Calculated properties

Task: estimate the PET-OMAD-S (machine-learned potential) result for InAlNSb (space group #156).
Answer: compression modulus 68 GPa